First-principles data

When BiSc₃SeS [Pmmn, No. 59] (2/2 SL) is calculated with r2SCAN, the average distance from Se to its 6 nearest neighbors is 2.817 Å.